When MgZnSe2 (space group Pmma) is calculated with r2SCAN, the volume of the conventional unit cell is 180.7 Å³ and the number of formula units Z is 2.
We ran r2SCAN on LiNi15Si6Te6 (space group P-31m, No. 162) and found that its conventional cell volume (28 atoms) is 431.8 Å³.
When HfNTi (space group Cmmm, No. 65) is calculated with PET-OMat-S (machine-learned potential), the cell volume V is 167.4 Å³ and the number of atoms in the cell is 12.
We ran r2SCAN+rVV10 on I5La4S (space group C2/m, No. 12) and found that its unit cell volume (Z = 2) is 720.6 Å³ and its volume per atom is 36.03 Å³.
We ran r2SCAN+U on As2Ba2MnO8 (space group P21/c, No. 14) and found that its volume of the unit cell is 843.4 Å³, its number of formula units Z is 4 and its volume per atom is 16.22 Å³.
When CGe3Si4 (space group P-43m, No. 215) is calculated with PET-MAD-S 1.6 (machine-learned potential), the unit-cell volume is 143.8 Å³ and the number of formula units Z is 1.
We ran MACE-MPA-0 (machine-learned potential) on As3BGa3N (space group Cm, No. 8) and found that its conventional cell volume is 296.6 Å³ and its number of formula units Z is 2.
We ran r2SCAN+D3(BJ) on AsS4Sc (space group P-1, No. 2) and found that its unit cell volume (12 atoms) is 271.7 Å³.